DFT results

AgNiSr₂N (P4/mmm)
functional: r2SCAN
ΔE_hull: 47 meV atom⁻¹
crystal binding energy relative to isolated atoms: 3.64 eV atom⁻¹
DOS at the Fermi level: 0.47 per eV per atom
Sommerfeld parameter γ from the bare DOS at E_F: 5.55 mJ/(mol K²)
theoretical density: 5.60 g/cm^3

Ni₂CaSi₂ (I4/mmm)
functional: r2SCAN
heat capacity at constant volume (50 K): 18.5 J/(mol K)
heat capacity at constant volume (100 K): 57.5 J/(mol K)
heat capacity at constant volume (200 K): 97.5 J/(mol K)
heat capacity at constant volume (298 K): 111.0 J/(mol K)
heat capacity at constant volume (600 K): 121.0 J/(mol K)
heat capacity at constant volume (1000 K): 123.5 J/(mol K)

Ag₈Ge (I4/mmm)
functional: r2SCAN
ΔE_hull: 63 meV atom⁻¹
crystal binding energy relative to isolated atoms: 2.92 eV atom⁻¹
DOS at the Fermi level: 0.25 per eV per atom
Sommerfeld parameter γ from the bare DOS at E_F: 5.31 mJ/(mol K²)
theoretical density: 9.98 g/cm^3

Sc₅Y₃S₈ (R-3m)
functional: r2SCAN
ΔE_hull: 28 meV atom⁻¹
crystal binding energy relative to isolated atoms: 5.66 eV atom⁻¹
DOS at the Fermi level: 0.53 per eV per atom
Sommerfeld parameter γ from the bare DOS at E_F: 19.8 mJ/(mol K²)
theoretical density: 4.09 g/cm^3